With r2SCAN+SOC, we obtain for electron transport in half-Heusler TmNiSb (remark: The undoped crystal's own electrons and holes change the coefficient by 10 μV/K or more up to 10¹⁹ per cm³ at 600 K and up to 10²⁰ at 900 K, and the second set's often at heavier doping and lower temperature too. Those values, of which some even have their sign reversed, hang on the gap, and on giving electrons and holes the same relaxation time. In the DFT code and without spin-orbit coupling, HSE06 gives these bands a gap of 0.41 eV) a thermopower S with 1e+18 carriers/cm³ at 600 K of 11 μV/K, a thermopower S with 1e+19 carriers/cm³ at 600 K of -312 μV/K, a thermopower S with 1e+20 carriers/cm³ at 600 K of -288 μV/K and a thermopower S with 1e+21 carriers/cm³ at 600 K of -110 μV/K.
With r2SCAN, we obtain for the 119Sn Mössbauer parameters of Y2AlSn (Amm2, no. 38) a tin isomer shift referenced to SnO2 or CaSnO3 of 1.75 mm/s, a nuclear quadrupole splitting of Sn of 0.56 mm/s, a tin electric field gradient (Vzz) of -6.78 ×10²¹ V/m² and an EFG asymmetry parameter η at the Sn site of 0.16.
Calculations on Ba3Bi2F12 (P1) with HSE06 yield a calculated minimum direct band gap of 6.77 eV, a calculated SOC-corrected band gap of 5.73 eV and a calculated smallest direct gap including spin–orbit coupling (SOC) of 5.76 eV.
Calculations on MnGa2TeSe3 (P1, no. 1) (at 600 K) with r2SCAN+rVV10 yield a cubic anharmonicity of the forces at classical thermal amplitudes as a percentage of the harmonic term of 27, a Γ_4ph as a percentage of Γ_total for heat-carrying phonons of 16 and an off-diagonal contribution to lattice thermal conductivity in percent of 4.
Calculations on BaMn3Ti18O38 (P-1) with r2SCAN+U yield an elastic constant C11 of 275 GPa, an elastic constant C12 of 120 GPa, an elastic constant C13 of 129 GPa, an elastic constant C22 of 296 GPa, an elastic constant C23 of 129 GPa and an elastic constant C33 of 293 GPa.
With r2SCAN, we obtain for Y2WCrC3 (Cm, no. 8) a ρ × λ (worst axis) of 50.1 ×10⁻¹⁶ Ω m² and a current spin polarisation P of -15 %.
With HSE06, we obtain for ordered In0.5Al0.25Ga0.25S (I-42m, no. 121) (on the lattice of In2AlGaSe4) a lowest optical-branch frequency at the BZ center (negative for an imaginary mode) of -39.53 cm⁻¹.
With r2SCAN, we obtain for the (100) face of ScFeC2 (P4/nmm, no. 129) (top layer ScFeC2, then ScFeC2) an isotropic surface stress f (tensile positive) of 1.7 N/m.
Calculations on V2Mo4Al3C3 (C2/c) with r2SCAN yield a V 3d PDOS per atom integrated over occupied states of 3.9, a V 3d-band center vs. EF (occupied states) of -2.65 eV, a Mo 4d PDOS per atom integrated over occupied states of 5.2, a Mo 4d-band center vs. EF (occupied states) of -3.49 eV, an Al 3p PDOS per atom integrated over occupied states of 2.2 and an Al 3p-band center vs. EF (occupied states) of -3.64 eV.
With r2SCAN, we obtain for CaCu2O3 (Pmmn, no. 59) a T_MFA of 432 K and a TCW of -309 K.
Calculations on ordered SrAg2Sn0.5Ge1.5 (P-4m2, no. 115) with r2SCAN yield a ρ × λ (worst axis) of 20.3 ×10⁻¹⁶ Ω m².
With SG4, we obtain for MgP2 (I4_122, no. 98) a harmonic mean of the directional hole effective masses of 0.296 m₀, a Voigt–Reuss–Hill shear modulus of 18.77 GPa, a polycrystalline Young's modulus (Hill) of 49.93 GPa, a second-order elastic constant C11 of 54.25 GPa, a second-order elastic constant C12 of 44.85 GPa and a second-order elastic constant C13 of 37.73 GPa.
Calculations on Ca2Au3AlGe4 (P-4m2) with r2SCAN yield an average volume per atom of 20.1 Å^3/atom.
With r2SCAN, we obtain for CrRh2Ir (P4/mmm, no. 123) a L* value of 88, an a* coordinate in CIELAB color space of 0.00, a b* of 2 and a C* value in CIELAB color space of 2.
Calculations on LaAu2O4 (C2/c) with r2SCAN shifted to the HSE06 gap yield a calculated offset of the absorption onset above the band gap of 0.05 eV, an absorption threshold for vertical transitions at α = 10 μm⁻¹ of 2.04 eV, an optical absorption coefficient for vertical transitions at a wavelength of 589 nm of 12 per μm and an ideal solar cell efficiency for a 0.5 μm thick absorber with direct absorption only of 22.5 %.
Calculations on InF3 (R-3c, no. 167) (at 300 K) with r2SCAN yield a cutoff frequency for 50% of the phonon heat transport in 100 nm grains of 60 cm⁻¹ and a cutoff frequency for 90% of the phonon heat transport in 100 nm grains of 256 cm⁻¹.
Calculations on ordered HgSi0.25Ge0.75Te (P3m1, no. 156) (-2.25% biaxial strain in the (0001) plane) with r2SCAN yield a lowest optical-branch frequency at the BZ center (negative for an imaginary mode) of 35.13 cm⁻¹.
Calculations on Ni6PdPt (P4/mmm, no. 123) with r2SCAN yield a bulk modulus of 205 GPa.
Calculations on amorphous La57Mg43 oxide with r2SCAN with HSE06's shift (remark: a learned potential made the glass) yield a calculated optical band gap Eg from the Tauc plot of 4.95 eV and an optical constant n at 633 nm of 1.987.
With r2SCAN, we obtain for Co2NiPd6 (C2/m, no. 12) a net magnetization of 0.79 μB per atom.
Calculations on Sr2PtZn3Sn4 (P-4m2, no. 115) with r2SCAN yield a ⟨V_Bader⟩(Sr) of 20.3 Å3, a ⟨V_Bader⟩(Pt) of 27.8 Å3, a ⟨V_Bader⟩(Zn) of 19.5 Å3 and a ⟨V_Bader⟩(Sn) of 28.3 Å3.
Calculations on CsRb2AlF6 (R-3m, no. 166) with r2SCAN+SOC yield a valence-band spin splitting Δv of 0.00 meV, a linear spin-splitting coefficient for holes of 0.00 eV Å, a conduction-band spin splitting of 0.00 meV and a conduction band spin splitting parameter αc of 0.00 eV Å.
With r2SCAN+rVV10, we obtain for Cm2GeBr2 (P-3m1) a DOS effective mass md* of the conduction band of 0.72 m₀, a NC (300 K) of 1.5e+19 per cm³, a splitting between the lowest CB and the next like-spin CB of 0.00 eV, a valence-band hole effective mass of 1.5 m₀, a m*_DOS,h of 2.7 m₀ and a valence-band effective DOS at 300 K of 1.1e+20 per cm³.
With r2SCAN, we obtain for Li2Tl2IrO6 (C2/m, no. 12) an average volume per atom of 13.0 Å^3/atom.
With r2SCAN shifted to the HSE06 gap, we obtain for Rb2Zn3GeP4 (C222) a calculated offset of the absorption onset above the band gap of 0.75 eV, an absorption threshold for vertical transitions at α = 10 μm⁻¹ of 2.98 eV, an optical absorption coefficient for vertical transitions at a wavelength of 589 nm of 3.2 per μm and an ideal solar cell efficiency for a 0.5 μm thick absorber with direct absorption only of 16.2 %.
Calculations on ordered ReSe0.5S1.5 (Imm2, no. 44) with HSE06 yield a calculated minimum direct band gap of 1.62 eV.
With r2SCAN+rVV10, we obtain for BaSn3O4 (P21/c) a bulk modulus of 31 GPa.
With PET-MAD-S 1.6 (machine-learned potential), we obtain for PbLa3Te4 (Cmmm, no. 65) a lowest optical-branch frequency at the BZ center (negative for an imaginary mode) of -56.90 cm⁻¹.
With r2SCAN, we obtain for Sr2NiIrGa4 (Amm2, no. 38) an average volume per atom of 20.8 Å^3/atom.
Calculations on ZnAgCl3 (P-31m) with r2SCAN+D4 yield a calculated minimum direct band gap of 3.029 eV.
With r2SCAN, we obtain for Sc6Ni2Au (Immm, no. 71) a density of states at the Fermi level of 1.03 per eV per atom.
Calculations on TiWIr6 (P-6m2, no. 187) with r2SCAN yield an orbital-resolved DOS at EF for Ti 3d (eV⁻¹ per Ti atom) of 0.15, an orbital-resolved DOS at EF for W 5d (eV⁻¹ per W atom) of 0.22 and an orbital-resolved DOS at EF for Ir 5d (eV⁻¹ per Ir atom) of 0.36.